Simulation summary

- Nb4B3C2 in Cmcm: DFT (r2SCAN) (remark: metallic, and in good metals electrons carry most of the heat) B/G 1.42, longitudinal sound velocity 8.78 km/s, transverse acoustic velocity 5.29 km/s, mean acoustic wave velocity 5.85 km/s, Debye temperature θ_D 792 K, κ_L,min 2.2 W/m-K
- ZrNiGa in P-62m, hexagonal: DFT (r2SCAN) average interband contribution to Im(ε) in the 800–2500 nm range 26